CaMgSi (F-43m) was studied in DFT (PBEsol), where its unit cell volume (Z = 4) equals 298.5 Å³.